Computed values

With r2SCAN meta-GGA, we obtain for HfTiNbAu (space group P4mm) a unit cell volume (4 atoms) of 73.08 Å³.

With HSE06 hybrid DFT, we obtain for NiRuMo<sub>2</sub> (space group Pmm2) a unit cell volume (Z = 1) of 54.38 Å³.

Calculations on orthorhombic MoCs<sub>2</sub>O<sub>4</sub> with r2SCAN meta-GGA yield a unit cell volume of 649.6 Å³, a number of atoms in the cell of 28 and a volume per atom of 23.20 Å³.

With r2SCAN meta-GGA, we obtain for AlCo<sub>4</sub>Fe<sub>3</sub> (space group I4<sub>1</sub>/amd) a unit cell volume of 366.4 Å³, a number of atoms in the cell of 32 and a volume per atom of 11.45 Å³.

With DFT-LDA, we obtain for VTaTi<sub>2</sub>N<sub>2</sub> (space group P4mm) a unit cell volume (Z = 1) of 68.35 Å³.

Calculations on FeMn<sub>3</sub>B<sub>2</sub>C<sub>2</sub> (space group Pm) with r2SCAN meta-GGA yield a unit cell volume of 68.87 Å³ and a number of atoms in the cell of 8.

With CHGNet 0.3.0+D3(BJ) (machine-learned potential), we obtain for Sn<sub>3</sub>HfS<sub>8</sub> (space group P-3m1) a unit cell volume of 263.9 Å³ and a number of atoms in the cell of 12.

Calculations on FeNi<sub>2</sub>LiO<sub>4</sub> (space group P2/c) with HSE06 hybrid DFT yield a unit cell volume of 143.8 Å³ and a number of formula units Z of 2.

With DFT (PBEsol), we obtain for RuTi<sub>2</sub>TaSi<sub>4</sub> (space group Pmmm) a unit cell volume (Z = 1) of 113.6 Å³.

Calculations on Sn<sub>2</sub>CO<sub>6</sub> (space group C222) with r2SCAN meta-GGA yield a unit cell volume of 294.7 Å³ and a number of atoms in the cell of 18.

With r2SCAN meta-GGA, we obtain for Mo<sub>4</sub>KO<sub>6</sub> (space group P4/mbm) a unit cell volume (22 atoms) of 267.3 Å³.

With r2SCAN meta-GGA, we obtain for WMoAl2B2 (space group Amm2) a unit cell volume of 138.5 Å³ and a number of atoms in the cell of 12.

With DFT (PBEsol), we obtain for Bi<sub>2</sub>Na<sub>3</sub> (space group C2/c) a unit cell volume (20 atoms) of 597.3 Å³ and a volume per atom of 29.86 Å³.

Calculations on Na<sub>2</sub>Be<sub>4</sub>B<sub>4</sub>O<sub>11</sub> (space group P1) with optB86b-vdW yield a unit cell volume of 1623 Å³, a number of formula units Z of 8 and a volume per atom of 9.660 Å³.

Calculations on Ruddlesden-Popper SrLa2Al2O7 (space group I4/mmm) with r2SCANh yield a unit cell volume of 287.8 Å³ and a number of formula units Z of 2.

Calculations on Sn<sub>3</sub>GeO<sub>4</sub> (space group R3) with DFT (PBEsol) yield a unit cell volume (hexagonal axes, 24 atoms) of 402.1 Å³ and a volume per atom of 16.75 Å³.

Calculations on Co5NiPt2 (space group Amm2) with EAM (force field) yield a unit cell volume of 189.4 Å³, a number of formula units Z of 2 and a volume per atom of 11.83 Å³.

Calculations on AlIn<sub>4</sub>BP<sub>4</sub>As<sub>2</sub> (space group P1) with PET-OMat-S (machine-learned potential) yield a unit cell volume of 278.8 Å³ and a number of atoms in the cell of 12.

Calculations on Co<sub>2</sub>YB<sub>2</sub> (space group Fddd) with SevenNet-l3i5 (machine-learned potential) yield a unit cell volume of 487.5 Å³ and a number of atoms in the cell of 40.

Calculations on Hf<sub>4</sub>CoBaK<sub>3</sub>O<sub>12</sub> (space group P3m1) with r2SCAN+rVV10 yield a unit cell volume of 282.4 Å³ and a number of formula units Z of 1.

With DFT (PBEsol), we obtain for Sn<sub>2</sub>AlYMg (space group P3m1) a unit cell volume of 127.6 Å³ and a number of atoms in the cell of 5.

Calculations on PbVO<sub>2</sub> (space group R-3m) with r2SCAN meta-GGA yield a unit cell volume (hexagonal axes) of 174.2 Å³ and a number of formula units Z of 3.

With r2SCAN meta-GGA, we obtain for La<sub>2</sub>O<sub>3</sub> (space group P6/mmm) a unit cell volume (Z = 1) of 114.2 Å³ and a volume per atom of 22.84 Å³.

Calculations on La<sub>2</sub>PTe (space group Pmmn) with PET-OMAD-S (machine-learned potential) yield a unit cell volume of 238.4 Å³ and a number of formula units Z of 2.

With r2SCAN meta-GGA, we obtain for AlGaBa (space group P4/nmm) a unit cell volume of 167.4 Å³ and a number of formula units Z of 2.

Calculations on RuP4 (space group P21/c) with r2SCAN meta-GGA yield a unit cell volume of 473.4 Å³ and a number of atoms in the cell of 30.

With DFT (PBE), we obtain for MgLi2Sn (space group Fm-3m) a unit cell volume of 299.0 Å³, a number of formula units Z of 4 and a volume per atom of 18.69 Å³.

Calculations on CdMg<sub>7</sub> (space group P-6m2) with r2SCAN meta-GGA yield a unit cell volume (8 atoms) of 175.1 Å³ and a volume per atom of 21.89 Å³.

Calculations on Ba2LiO2F (space group R-3m) with r2SCAN+rVV10 yield a unit cell volume (hexagonal axes) of 380.4 Å³ and a number of atoms in the cell of 18.

With SevenNet-l3i5 (machine-learned potential), we obtain for NbTa<sub>2</sub>Hf<sub>9</sub>O<sub>3</sub> (space group P-3m1) a unit cell volume (Z = 1) of 261.6 Å³.

Calculations on Ga<sub>2</sub>S<sub>3</sub> (space group R-3) with r2SCAN meta-GGA yield a unit cell volume (hexagonal axes) of 562.3 Å³ and a number of atoms in the cell of 30.

With DFT (PBEsol), we obtain for SnCdPAs (space group R3m) a unit cell volume (hexagonal axes) of 320.1 Å³ and a number of atoms in the cell of 12.